{"formula": "K4PtHf4O12", "sg": "P-3m1", "xc": "the Bethe-Salpeter equation (on r²SCAN's bands)", "S1 exciton binding energy (BSE) [eV]": 1.691, "energy difference ΔE between the first non-dark singlet state and the lowest singlet state [meV]": 1163, "exciton singlet–triplet splitting [meV]": 392.4}
{"formula": "Ca3Ti2O7", "sg": "Cmc21", "xc": "the Bethe-Salpeter equation (on r²SCAN's bands)", "S1 exciton binding energy (BSE) [eV]": 0.527, "exciton singlet–triplet splitting [meV]": 17.0, "oscillator strength of the first bright exciton along its strongest polarization direction [per nm³]": 0.64, "total oscillator strength of the lowest bright exciton [per nm³]": 0.21, "energy difference ΔE between the first non-dark singlet state and the lowest singlet state [meV]": 47, "energy offset ΔE of the lowest optically bright exciton from the lowest singlet state [meV]": 104}